DFT results

We ran r2SCAN with spin–orbit coupling on electron carriers in LaIrGe3 in #107 (remark: The undoped crystal's own electrons and holes change the coefficient by 10 μV/K or more up to 10²¹ per cm³ at 300 K, up to 10²¹ at 600 K and up to 10²¹ at 900 K, and the second set's often at heavier doping and lower temperature too. Those values, of which some even have their sign reversed, hang on the overlap, and on giving electrons and holes the same relaxation time. HSE06 gives these bands no gap) and found that its Seebeck coefficient (1e+18 cm⁻³ doping, 600 K) is 4 μV K⁻¹, its Seebeck coefficient (1e+19 cm⁻³ doping, 600 K) is 4 μV K⁻¹, its Seebeck coefficient (1e+20 cm⁻³ doping, 600 K) is 4 μV K⁻¹ and its Seebeck coefficient (1e+21 cm⁻³ doping, 600 K) is 3 μV K⁻¹. We ran r2SCAN+rVV10 on C16H20N6O8Zn in #2 and found that its average Bader volume of Zn is 9.4 Å³, its average Bader volume of C is 8.0 Å³, its average Bader volume of O is 16.7 Å³, its average Bader volume of N is 12.9 Å³ and its average Bader volume of H is 3.9 Å³. We ran r²SCAN on BeCdGe2Sb4 in I-4 and found that its ΔEf is 0.02 eV/atom. We ran r2SCAN+rVV10 on I4/mmm In(001) on P21212 Pd7Se4(110), fit 4 and found that its separation work is 2.19 J m⁻², its minimum distance across the interface d_min is 2.61 angstrom and its work function difference (film minus the substrate) is -0.749 eV. When the (221) surface of L12 Pt3Pb in Pm-3m is calculated with r²SCAN, the vacuum work function is 4.39 eV. We ran r²SCAN on TiNb2Pd in #99 and found that its ⟨q_Bader⟩(Ti) is 1.08 e, its ⟨q_Bader⟩(Nb) is 0.10 e and its ⟨q_Bader⟩(Pd) is -1.29 e. We ran PBEsol+DMFT at 600 K with a fixed double counting, paramagnetic on NiPd in P4/mmm and found that its Eg (DMFT, paramagnetic) is 0.0 eV, its m*/m_band (DMFT) is 2.10, its DMFT Sommerfeld coefficient per mole of formula units is 27.8 mJ/(mol K²), its largest instantaneous local magnetic moment along one axis from DMFT is 1.07 μ_B and its largest persistent on-site moment along one axis in the paramagnetic DMFT solution is 0.50 μ_B. We ran BLYP on CeNiC2 in #38 and found that its bulk modulus is 115 GPa. When Na2La2Ti3O10 in I4/mmm is calculated with r²SCAN, the electron occupation of the 5d subshell per lanthanum atom is 1.1, the barycentre of the filled part of the La 5d band referenced to the valence band edge Ev is -2.66 eV, the electron occupation of the 4f subshell per lanthanum atom is 0.2, the barycentre of the filled part of the La 4f band referenced to the valence band edge Ev is -1.61 eV, the electron occupation of the 3d subshell per titanium atom is 2.0 and the barycentre of the filled part of the Ti 3d band referenced to the valence band edge Ev is -2.93 eV. We ran r2SCAN+rVV10 on Sn4Sb3Se in #65 and found that its Sn–Se nearest-neighbor distance is 3.02 angstrom and its Sn–Sb nearest-neighbor distance is 3.03 angstrom. When RbUSbO6 in #74 is calculated with r²SCAN, the n-type DOS effective mass is 21 m_e, the 300 K effective density of conduction-band states NC is 2.4e+21 per cm³, the ΔE to next CB is 0.00 eV, the hole effective mass is 1.5 m_e, the mdh* is 1.4 m_e and the Nv at 300 K is 4.3e+19 per cm³. When InGaO2 in R-3m is calculated with r2SCAN with spin–orbit coupling (remark: The undoped crystal's own electrons and holes change the coefficient by 10 μV/K or more up to 10¹⁹ per cm³ at 300 K, up to 10²⁰ at 600 K and up to 10²⁰ at 900 K, and the second set's often at heavier doping and lower temperature too. Those values hang on the overlap, and on giving electrons and holes the same relaxation time. r2SCAN can close a real gap. HSE06 gives these bands a gap of 0.05 eV), the intrinsic a-axis conductivity per unit relaxation time (σa/τ) at T = 300 K is 23 ×10¹⁸ per Ω m s, the intrinsic a-axis conductivity per unit relaxation time (σa/τ) at T = 600 K is 32 ×10¹⁸ per Ω m s, the intrinsic a-axis conductivity per unit relaxation time (σa/τ) at T = 900 K is 42 ×10¹⁸ per Ω m s, the σcc/τ at zero doping and T = 300 K is 1.4 ×10¹⁸ per Ω m s, the σcc/τ at zero doping and T = 600 K is 2.1 ×10¹⁸ per Ω m s and the σcc/τ at zero doping and T = 900 K is 2.9 ×10¹⁸ per Ω m s.